{"compound": "PuYK2Te4", "space_group": "P2/m", "method": "r2SCAN+rVV10", "energy above hull [meV/atom]": 0.0, "cohesive energy [eV/atom]": 4.05, "density [g/cm³]": 5.35, "formation energy with spin-orbit coupling [eV/atom]": -1.543}
{"compound": "PbFe3O13P3", "space_group": "P21/m", "method": "r2SCAN+U", "energy above hull [meV/atom]": 0.0, "density [g/cm³]": 4.50, "formation energy with spin-orbit coupling [eV/atom]": -2.143}
{"compound": "U3Cs2S8", "space_group": "C2/m", "method": "r2SCAN+rVV10", "energy above hull [meV/atom]": 38, "cohesive energy [eV/atom]": 5.03, "density [g/cm³]": 4.66, "formation energy with spin-orbit coupling [eV/atom]": -1.654}
{"compound": "ScGeMoO6", "space_group": "P42nm", "method": "r2SCAN+U", "energy above hull [meV/atom]": 51, "density [g/cm³]": 5.31}
{"compound": "OsLu2LiO6", "space_group": "P21/c", "method": "DFT (r2SCAN)", "energy above hull [meV/atom]": 0.0, "cohesive energy [eV/atom]": 6.23, "density [g/cm³]": 9.68, "formation energy with spin-orbit coupling [eV/atom]": -2.690}
{"compound": "lanthanum vanadite", "space_group": "P21/c", "method": "r2SCAN+U", "energy above hull [meV/atom]": 0.0, "density [g/cm³]": 6.50}
{"compound": "ZnAgCsSe2", "space_group": "Cmme", "method": "r2SCAN+rVV10", "energy above hull [meV/atom]": 11, "cohesive energy [eV/atom]": 3.07, "density [g/cm³]": 5.45}
{"compound": "Gd2PbF8", "space_group": "C2/m", "method": "DFT (r2SCAN)", "energy above hull [meV/atom]": 27, "cohesive energy [eV/atom]": 5.51, "density [g/cm³]": 7.30, "formation energy with spin-orbit coupling [eV/atom]": -3.841}
{"compound": "AuTlI2Cl2", "space_group": "C2/c", "method": "r2SCAN+rVV10", "energy above hull [meV/atom]": 21, "cohesive energy [eV/atom]": 2.49, "density [g/cm³]": 6.22, "formation energy with spin-orbit coupling [eV/atom]": -0.516}
{"compound": "CaCu2F6", "space_group": "C2/m", "method": "r2SCAN+U", "energy above hull [meV/atom]": 44, "density [g/cm³]": 3.87}
{"compound": "TlYIn2Cl6", "space_group": "P21/c", "method": "r2SCAN+rVV10", "energy above hull [meV/atom]": 37, "cohesive energy [eV/atom]": 3.71, "density [g/cm³]": 4.06, "formation energy with spin-orbit coupling [eV/atom]": -1.699}
{"compound": "CsK2HgF6", "space_group": "P21/c", "method": "DFT (r2SCAN)", "energy above hull [meV/atom]": 31, "cohesive energy [eV/atom]": 3.13, "density [g/cm³]": 4.31, "formation energy with spin-orbit coupling [eV/atom]": -2.323}